Mg2B24C in P-4n2, at 600 K by DFT-r2SCAN → single-grain lattice thermal conductivity κ$_l$ (a axis, 100 nm grain) 4.3 W m⁻¹ K⁻¹, lattice thermal conductivity along the b axis within a single 100 nm grain 4.3 W m⁻¹ K⁻¹, single-grain lattice thermal conductivity κ$_l$ (c axis, 100 nm grain) 6.5 W m⁻¹ K⁻¹
Mg$_2$N$_4$SiTi in Pmn2$_1$, at 300 K by DFT-r2SCAN → single-grain lattice thermal conductivity κ$_l$ (a axis, 100 nm grain) 24 W m⁻¹ K⁻¹, lattice thermal conductivity along the b axis within a single 100 nm grain 17 W m⁻¹ K⁻¹, single-grain lattice thermal conductivity κ$_l$ (c axis, 100 nm grain) 25 W m⁻¹ K⁻¹
Rb2MnCrS4 in Fddd, at 300 K by r2SCAN+rVV10 → single-grain lattice thermal conductivity κ$_l$ (a axis, 100 nm grain) 1.7 W m⁻¹ K⁻¹, lattice thermal conductivity along the b axis within a single 100 nm grain 0.48 W m⁻¹ K⁻¹, single-grain lattice thermal conductivity κ$_l$ (c axis, 100 nm grain) 0.36 W m⁻¹ K⁻¹
CrO$_7$P$_2$Sr in P2$_1$/c, at 600 K by r2SCAN+U → single-grain lattice thermal conductivity κ$_l$ (a axis, 100 nm grain) 1.2 W m⁻¹ K⁻¹, lattice thermal conductivity along the b axis within a single 100 nm grain 1.6 W m⁻¹ K⁻¹, single-grain lattice thermal conductivity κ$_l$ (c axis, 100 nm grain) 1.5 W m⁻¹ K⁻¹
AgGeInSe$_4$ in I$\bar{4}$, at 600 K by r2SCAN+rVV10 → single-grain lattice thermal conductivity κ$_l$ (a axis, 100 nm grain) 0.79 W m⁻¹ K⁻¹, lattice thermal conductivity along the b axis within a single 100 nm grain 0.79 W m⁻¹ K⁻¹, single-grain lattice thermal conductivity κ$_l$ (c axis, 100 nm grain) 0.69 W m⁻¹ K⁻¹
CoO$_4$V in Cmcm, at 600 K by r2SCAN+U → single-grain lattice thermal conductivity κ$_l$ (a axis, 100 nm grain) 9.7 W m⁻¹ K⁻¹, lattice thermal conductivity along the b axis within a single 100 nm grain 9.7 W m⁻¹ K⁻¹, single-grain lattice thermal conductivity κ$_l$ (c axis, 100 nm grain) 12 W m⁻¹ K⁻¹
NdZnPO in R-3m, at 300 K by DFT-r2SCAN → single-grain lattice thermal conductivity κ$_l$ (a axis, 100 nm grain) 6.2 W m⁻¹ K⁻¹, lattice thermal conductivity along the b axis within a single 100 nm grain 6.2 W m⁻¹ K⁻¹, single-grain lattice thermal conductivity κ$_l$ (c axis, 100 nm grain) 2.7 W m⁻¹ K⁻¹
NiTaO4 in I41md, at 600 K by r2SCAN+U → single-grain lattice thermal conductivity κ$_l$ (a axis, 100 nm grain) 2.8 W m⁻¹ K⁻¹, lattice thermal conductivity along the b axis within a single 100 nm grain 2.8 W m⁻¹ K⁻¹, single-grain lattice thermal conductivity κ$_l$ (c axis, 100 nm grain) 3.6 W m⁻¹ K⁻¹
CuGaSe$_4$Sn in I$\bar{4}$, at 300 K by r2SCAN+rVV10 → single-grain lattice thermal conductivity κ$_l$ (a axis, 100 nm grain) 2.7 W m⁻¹ K⁻¹, lattice thermal conductivity along the b axis within a single 100 nm grain 2.7 W m⁻¹ K⁻¹, single-grain lattice thermal conductivity κ$_l$ (c axis, 100 nm grain) 3.0 W m⁻¹ K⁻¹
AgAl$_4$GaS$_8$ in P$\bar{4}$2m, at 600 K by DFT-r2SCAN → single-grain lattice thermal conductivity κ$_l$ (a axis, 100 nm grain) 2.0 W m⁻¹ K⁻¹, lattice thermal conductivity along the b axis within a single 100 nm grain 2.0 W m⁻¹ K⁻¹, single-grain lattice thermal conductivity κ$_l$ (c axis, 100 nm grain) 0.34 W m⁻¹ K⁻¹
Al$_3$AsTe$_3$ in Cm, at 300 K by r2SCAN+rVV10 → single-grain lattice thermal conductivity κ$_l$ (a axis, 100 nm grain) 3.1 W m⁻¹ K⁻¹, lattice thermal conductivity along the b axis within a single 100 nm grain 8.0 W m⁻¹ K⁻¹, single-grain lattice thermal conductivity κ$_l$ (c axis, 100 nm grain) 3.5 W m⁻¹ K⁻¹
IrLuO$_6$Sr$_2$ in P2$_1$/c, at 300 K by DFT-r2SCAN → single-grain lattice thermal conductivity κ$_l$ (a axis, 100 nm grain) 2.8 W m⁻¹ K⁻¹, lattice thermal conductivity along the b axis within a single 100 nm grain 2.8 W m⁻¹ K⁻¹, single-grain lattice thermal conductivity κ$_l$ (c axis, 100 nm grain) 2.9 W m⁻¹ K⁻¹
La$_2$O$_2$S in P6$_3$/mmc, at 600 K by DFT-r2SCAN → single-grain lattice thermal conductivity κ$_l$ (a axis, 100 nm grain) 3.9 W m⁻¹ K⁻¹, lattice thermal conductivity along the b axis within a single 100 nm grain 3.9 W m⁻¹ K⁻¹, single-grain lattice thermal conductivity κ$_l$ (c axis, 100 nm grain) 2.3 W m⁻¹ K⁻¹
AuK$_3$Se$_2$ in R$\bar{3}$c, at 300 K by r2SCAN+rVV10 → single-grain lattice thermal conductivity κ$_l$ (a axis, 100 nm grain) 0.79 W m⁻¹ K⁻¹, lattice thermal conductivity along the b axis within a single 100 nm grain 0.79 W m⁻¹ K⁻¹, single-grain lattice thermal conductivity κ$_l$ (c axis, 100 nm grain) 1.2 W m⁻¹ K⁻¹
Cr$_5$S$_8$Zn in I$\bar{4}$m2, at 600 K by DFT-r2SCAN → single-grain lattice thermal conductivity κ$_l$ (a axis, 100 nm grain) 3.6 W m⁻¹ K⁻¹, lattice thermal conductivity along the b axis within a single 100 nm grain 3.6 W m⁻¹ K⁻¹, single-grain lattice thermal conductivity κ$_l$ (c axis, 100 nm grain) 3.2 W m⁻¹ K⁻¹
O$_6$TaTiV$_2$ in P1, at 300 K by r2SCAN+U → single-grain lattice thermal conductivity κ$_l$ (a axis, 100 nm grain) 6.0 W m⁻¹ K⁻¹, lattice thermal conductivity along the b axis within a single 100 nm grain 6.3 W m⁻¹ K⁻¹, single-grain lattice thermal conductivity κ$_l$ (c axis, 100 nm grain) 6.8 W m⁻¹ K⁻¹
GeSnTe$_3$ in P$\bar{3}$1m, at 300 K by r2SCAN+rVV10 (remark: metallic, and in good metals electrons carry most of the heat; the lattice part leaves out scattering by electrons, so may be too high) → single-grain lattice thermal conductivity κ$_l$ (a axis, 100 nm grain) 1.7 W m⁻¹ K⁻¹, lattice thermal conductivity along the b axis within a single 100 nm grain 1.7 W m⁻¹ K⁻¹, single-grain lattice thermal conductivity κ$_l$ (c axis, 100 nm grain) 0.65 W m⁻¹ K⁻¹
As$_2$Ba$_2$O$_8$Pd in C2/m, at 300 K by DFT-r2SCAN → single-grain lattice thermal conductivity κ$_l$ (a axis, 100 nm grain) 1.7 W m⁻¹ K⁻¹, lattice thermal conductivity along the b axis within a single 100 nm grain 2.6 W m⁻¹ K⁻¹, single-grain lattice thermal conductivity κ$_l$ (c axis, 100 nm grain) 1.8 W m⁻¹ K⁻¹
tetragonal AsFeLaO, at 300 K by DFT-r2SCAN → single-grain lattice thermal conductivity κ$_l$ (a axis, 100 nm grain) 9.3 W m⁻¹ K⁻¹, lattice thermal conductivity along the b axis within a single 100 nm grain 9.3 W m⁻¹ K⁻¹, single-grain lattice thermal conductivity κ$_l$ (c axis, 100 nm grain) 2.9 W m⁻¹ K⁻¹
O$_6$PdSe$_2$Sr in C2/c, at 300 K by DFT-r2SCAN → single-grain lattice thermal conductivity κ$_l$ (a axis, 100 nm grain) 1.4 W m⁻¹ K⁻¹, lattice thermal conductivity along the b axis within a single 100 nm grain 2.8 W m⁻¹ K⁻¹, single-grain lattice thermal conductivity κ$_l$ (c axis, 100 nm grain) 1.9 W m⁻¹ K⁻¹
FeO$_6$ScSr$_3$ in R$\bar{3}$c, at 600 K by r2SCAN+U → single-grain lattice thermal conductivity κ$_l$ (a axis, 100 nm grain) 2.0 W m⁻¹ K⁻¹, lattice thermal conductivity along the b axis within a single 100 nm grain 2.0 W m⁻¹ K⁻¹, single-grain lattice thermal conductivity κ$_l$ (c axis, 100 nm grain) 4.7 W m⁻¹ K⁻¹
Na3GaS3 in P21/c, at 300 K by DFT-r2SCAN → single-grain lattice thermal conductivity κ$_l$ (a axis, 100 nm grain) 0.67 W m⁻¹ K⁻¹, lattice thermal conductivity along the b axis within a single 100 nm grain 0.70 W m⁻¹ K⁻¹, single-grain lattice thermal conductivity κ$_l$ (c axis, 100 nm grain) 0.68 W m⁻¹ K⁻¹
B$_4$Cr$_3$LaO$_{12}$ in R32, at 600 K by r2SCAN+U → single-grain lattice thermal conductivity κ$_l$ (a axis, 100 nm grain) 3.7 W m⁻¹ K⁻¹, lattice thermal conductivity along the b axis within a single 100 nm grain 3.7 W m⁻¹ K⁻¹, single-grain lattice thermal conductivity κ$_l$ (c axis, 100 nm grain) 3.1 W m⁻¹ K⁻¹
AuGaO2 in P63/mmc, at 300 K by DFT-r2SCAN → single-grain lattice thermal conductivity κ$_l$ (a axis, 100 nm grain) 14 W m⁻¹ K⁻¹, lattice thermal conductivity along the b axis within a single 100 nm grain 14 W m⁻¹ K⁻¹, single-grain lattice thermal conductivity κ$_l$ (c axis, 100 nm grain) 12 W m⁻¹ K⁻¹
OPb in Pnma, at 300 K by r2SCAN+rVV10 → single-grain lattice thermal conductivity κ$_l$ (a axis, 100 nm grain) 0.64 W m⁻¹ K⁻¹, lattice thermal conductivity along the b axis within a single 100 nm grain 5.0 W m⁻¹ K⁻¹, single-grain lattice thermal conductivity κ$_l$ (c axis, 100 nm grain) 3.6 W m⁻¹ K⁻¹
2H-Si, at 300 K by DFT-r2SCAN → single-grain lattice thermal conductivity κ$_l$ (a axis, 100 nm grain) 41 W m⁻¹ K⁻¹, lattice thermal conductivity along the b axis within a single 100 nm grain 41 W m⁻¹ K⁻¹, single-grain lattice thermal conductivity κ$_l$ (c axis, 100 nm grain) 36 W m⁻¹ K⁻¹
BiNa$_3$O$_4$ in P2/c, at 300 K by DFT-r2SCAN → single-grain lattice thermal conductivity κ$_l$ (a axis, 100 nm grain) 2.2 W m⁻¹ K⁻¹, lattice thermal conductivity along the b axis within a single 100 nm grain 1.7 W m⁻¹ K⁻¹, single-grain lattice thermal conductivity κ$_l$ (c axis, 100 nm grain) 2.5 W m⁻¹ K⁻¹
CF$_2$Sc$_2$ in R$\bar{3}$m, at 300 K by r2SCAN+rVV10 → single-grain lattice thermal conductivity κ$_l$ (a axis, 100 nm grain) 20 W m⁻¹ K⁻¹, lattice thermal conductivity along the b axis within a single 100 nm grain 20 W m⁻¹ K⁻¹, single-grain lattice thermal conductivity κ$_l$ (c axis, 100 nm grain) 2.3 W m⁻¹ K⁻¹
P$_2$Sr$_2$Zn in Ibam, at 300 K by r2SCAN+rVV10 → single-grain lattice thermal conductivity κ$_l$ (a axis, 100 nm grain) 2.0 W m⁻¹ K⁻¹, lattice thermal conductivity along the b axis within a single 100 nm grain 1.5 W m⁻¹ K⁻¹, single-grain lattice thermal conductivity κ$_l$ (c axis, 100 nm grain) 2.2 W m⁻¹ K⁻¹
LiCuO2 in C2/m, at 300 K by DFT-r2SCAN → single-grain lattice thermal conductivity κ$_l$ (a axis, 100 nm grain) 4.5 W m⁻¹ K⁻¹, lattice thermal conductivity along the b axis within a single 100 nm grain 28 W m⁻¹ K⁻¹, single-grain lattice thermal conductivity κ$_l$ (c axis, 100 nm grain) 5.2 W m⁻¹ K⁻¹
Ba4BiAsO in I4mm, at 300 K by r2SCAN+rVV10 → single-grain lattice thermal conductivity κ$_l$ (a axis, 100 nm grain) 0.75 W m⁻¹ K⁻¹, lattice thermal conductivity along the b axis within a single 100 nm grain 0.75 W m⁻¹ K⁻¹, single-grain lattice thermal conductivity κ$_l$ (c axis, 100 nm grain) 0.46 W m⁻¹ K⁻¹
NiO$_{10}$Ta$_2$Te$_2$ in P$\bar{1}$, at 600 K by r2SCAN+U → single-grain lattice thermal conductivity κ$_l$ (a axis, 100 nm grain) 1.9 W m⁻¹ K⁻¹, lattice thermal conductivity along the b axis within a single 100 nm grain 2.1 W m⁻¹ K⁻¹, single-grain lattice thermal conductivity κ$_l$ (c axis, 100 nm grain) 2.5 W m⁻¹ K⁻¹